DFT results

Crystal & Symmetry & System & Functional & Remark & Result \\
\hline
ZnSnO$_{2}$ & C2/m, monoclinic & for T = 300 K & r²SCAN & - & 50% thermal conductivity accumulation frequency at 100 nm grain size 64 1/cm; 90% thermal conductivity accumulation frequency at 100 nm grain size 163 1/cm \\
AuAlSeS & P2, monoclinic & - & mBEEF & doubtful: it includes the strain energy of another functional's geometry & excess enthalpy over a mechanical mixture of P2/c AuAlS$_{2}$ and P2/c AuAlSe$_{2}$ 10.60 meV per atom \\
BaSr$_{5}$Zn$_{6}$(CN$_{2}$)$_{12}$ & C222, orthorhombic & - & HSEsol & - & computed E$_{gap}$ with SO coupling 4.85 eV; density ρ 3.95 g/cm³; E$_{compound}$ − E$_{competing}$ phases 48 meV per atom \\
NaSc(BH4)4 & Cmcm & - & r²SCAN & - & mean Bader charge on sodium atoms 0.91 e; mean Bader charge on scandium atoms 1.95 e; mean Bader charge on boron atoms 1.75 e; mean Bader charge on hydrogen atoms -0.62 e \\
Pr$_{3}$Co$_{11}$B$_{4}$ & P6/mmm, hexagonal & - & r²SCAN & - & local magnetic moment on B excluding 4f moments -0.03 μ_B \\
Ag$_{3}$Ni$_{3}$TeO$_{8}$ & C2/m, monoclinic & - & r²SCAN+U & - & elastic tensor component C$_{46}$ 0.9 GPa \\
KNaCoCl$_{4}$ & P2$_{1}$/m, monoclinic & - & r²SCAN+U+rVV10 & - & ΔE to next VB (same spin) 0.00 eV \\
chalcopyrite ZnGeN$_{2}$ & - & under biaxial strain of -1% in the (001) plane & GGA-PBEsol & - & lowest ω$_{opt}$(Γ) (< 0 if imaginary) 165.1 1/cm \\